DFT results

TiCrAlC (P3m1) by GGA-PBEsol → unit-cell volume 192.9 Å³, number of formula units Z 4
Mn<sub>2</sub>Fe<sub>3</sub>Rh<sub>2</sub>Ni<sub>3</sub> intermetallic (P4/mmm) by PET-OMat-S (machine-learned potential) → unit-cell volume (Z = 1) 119.6 Å³, volume per atom 11.96 Å³
Ti<sub>4</sub>CN<sub>3</sub> (Cmmm) by GFN1-xTB (tight binding) → unit-cell volume 149.8 Å³, number of atoms in the cell 16
NiZn<sub>3</sub> intermetallic (I4/mmm) by MACE-MPA-0 (machine-learned potential) → unit-cell volume (8 atoms) 104.7 Å³, volume per atom 13.09 Å³
Mn<sub>3</sub>Pd<sub>20</sub>P<sub>6</sub> (manganese palladium phosphide) (Fm-3m) by r²SCAN → unit-cell volume (116 atoms) 1727 Å³
Cs<sub>3</sub>Ag<sub>2</sub>I (cesium silver iodide) (C2/c) by SevenNet-l3i5 (machine-learned potential) → unit-cell volume 1500 Å³, number of formula units Z 4, volume per atom 62.48 Å³
GaNbO4 (P2/c) by SevenNet-l3i5 (machine-learned potential) → unit-cell volume 133.1 Å³, number of formula units Z 2
Sc2Zn3Al3 (Pmmm) by r²SCAN+rVV10 → unit-cell volume (8 atoms) 132.2 Å³, volume per atom 16.53 Å³
LiCa2YHf3ZrO12 (P41) by r²SCAN → unit-cell volume (Z = 4) 1000 Å³
In<sub>5</sub>SbAs<sub>4</sub> (R3m) by r²SCAN → unit-cell volume (hexagonal axes, 30 atoms) 894.1 Å³
Li3LaBi2Te2O12 (I41/acd) by r²SCAN → unit-cell volume 2019 Å³, number of atoms in the cell 160
C<sub>8</sub>H<sub>5</sub>BrCl<sub>3</sub>N<sub>3</sub> (P2<sub>1</sub>/m) by r²SCAN+rVV10 → unit-cell volume 532.8 Å³, number of formula units Z 2, volume per atom 13.32 Å³
Zn<sub>2</sub>STe (P3m1) by GGA-PBE → unit-cell volume 98.87 Å³, number of formula units Z 1, volume per atom 24.72 Å³
Sb<sub>2</sub>S<sub>2</sub>Te (C2/m) by vdW-DF2 → unit-cell volume 306.1 Å³, number of atoms in the cell 10, volume per atom 30.61 Å³
Cd<sub>2</sub>Zn<sub>2</sub>STe<sub>3</sub> (C2) by MACE-MPA-0 (machine-learned potential) → unit-cell volume 483.5 Å³, number of atoms in the cell 16
NaLaSn<sub>2</sub>O<sub>6</sub> (sodium lanthanum tin oxide) (Fm-3m) by SevenNet-l3i5 (machine-learned potential) → unit-cell volume 540.2 Å³, number of formula units Z 4
Rb<sub>2</sub>YCl<sub>5</sub> (rubidium yttrium chloride) (Pnma) by r²SCAN+rVV10 → unit-cell volume (32 atoms) 902.1 Å³
SrCa<sub>2</sub>V<sub>2</sub>O<sub>8</sub> (strontium calcium vanadium oxide) (C2/m) by r²SCAN → unit-cell volume 343.3 Å³, number of atoms in the cell 26
Mg<sub>2</sub>AgGa<sub>2</sub>Al<sub>2</sub> intermetallic (C2/m) by r²SCAN → unit-cell volume 268.8 Å³, number of atoms in the cell 14
Rb4HClBr2 (P2/m) by HSE → unit-cell volume 301.9 Å³, number of atoms in the cell 8
In4Pb (C2/m) by r²SCAN → unit-cell volume 274.5 Å³, number of atoms in the cell 10, volume per atom 27.45 Å³
Li<sub>3</sub>NbO<sub>4</sub> (lithium niobium oxide) (Imma) by r²SCAN → unit-cell volume 376.6 Å³, number of formula units Z 4, volume per atom 11.77 Å³
Ta<sub>4</sub>Nb<sub>4</sub>Ru intermetallic (I4/mmm) by r²SCAN → unit-cell volume (18 atoms) 314.5 Å³
MgSbS2Br (C2/m) by PET-OMAD-S (machine-learned potential) → unit-cell volume (Z = 4) 453.6 Å³, volume per atom 22.68 Å³
SnGeO<sub>2</sub> (P2<sub>1</sub>) by HSE → unit-cell volume 130.9 Å³, number of formula units Z 2
SrMnF6 (R-3) by r²SCAN+U → unit-cell volume (hexagonal axes) 348.2 Å³, number of formula units Z 3
Sr<sub>2</sub>PtSi<sub>3</sub> (strontium platinum silicide) (P6/mmm) by r²SCAN → unit-cell volume 276.2 Å³, number of atoms in the cell 12
inverse spinel Fe<sub>2</sub>CuO<sub>4</sub> (Imma) by HSE → unit-cell volume 295.1 Å³, number of formula units Z 4
ScCu<sub>6</sub>Ga<sub>6</sub> intermetallic (Immm) by r²SCAN → unit-cell volume (Z = 2) 361.4 Å³
C<sub>14</sub>H<sub>12</sub>F<sub>4</sub>Br<sub>2</sub>N<sub>2</sub> (P2<sub>1</sub>/c) by HSE06+D3 (remark: doubtful: two programs disagree under rVV10) → unit-cell volume (Z = 2) 766.8 Å³
Y<sub>3</sub>AuIn<sub>5</sub> intermetallic (P-62m) by MACE-MPA-0 (machine-learned potential) → unit-cell volume (Z = 1) 225.5 Å³
K<sub>2</sub>SO<sub>4</sub> (I4/mmm) by GGA-PBEsol → unit-cell volume (Z = 2) 176.1 Å³